crystal, symmetry, theory, remark, net magnetization [Bohr magnetons per atom]
RhNiAg2, P4/mmm, LDA, "doubtful: a missing or small moment may come from starting with too little spin, or none", 0.00
BaMgB2O5, "C2, no. 5", r²SCAN, -, 0.00
Mo6Co7, "R-3m, no. 166", r²SCAN, the magnetic order is undecided, 0.89
FeCoPt2, "Fm-3m, no. 225", PW91, not the ground state, 1.39
CdAs2O6 (cadmium metaarsenate), "P-31m, no. 162", r²SCAN, -, 0.00
LaAgPb2, "P4/nmm, no. 129", r²SCAN, -, 0.00
L12 Ni3Sn, "Pm-3m, no. 221", r²SCAN, -, 0.00
NaUO3(OH), "R3m, no. 160", r2SCAN+rVV10, -, 0.00
Pa2VO6, "C2/m, no. 12", r2SCAN+rVV10, -, 0.00
LiMgSn4, "Pmmm, no. 47", r²SCAN, -, 0.00
BaGd2CoO5, "Immm, no. 71", GGA-PBE, -, 0.00
LaPt4Si, "Cmmm, no. 65", r²SCAN, -, 0.00
Rb2LuAuBr6, "I4/mmm, no. 139", r2SCAN+rVV10, -, 0.00
PrFe2Si2, I4/mmm, r²SCAN, 4f moments left out, 1.02
BaSiOS2, "Ama2, no. 40", r2SCAN+rVV10, -, 0.00
CaNi12, I4/mmm, r²SCAN, -, 0.61
CaCuZn3Al, "P-6m2, no. 187", GGA-PBEsol, -, 0.00
tetragonal InTe, I4/mcm, GGA-PBE, -, 0.00
Na3MoCl6 (sodium hexachloromolybdate(III)), "P6_3/mcm, no. 193", r2SCAN+rVV10, -, 0.00
KNd2NiO5, "P2_1/c, no. 14", r2SCAN+U, 4f moments left out; the magnetic order is undecided, 0.11
Sc2InN, "P6_3/mmc, no. 194", r2SCAN+rVV10, -, 0.00
Fe5O3Br9, "Cm, no. 8", r2SCAN+U+rVV10, -, 0.00
Cs2BaH4, "I-42d, no. 122", r²SCAN, -, 0.00
TlFeO2, "I-42d, no. 122", r²SCAN, -, 0.00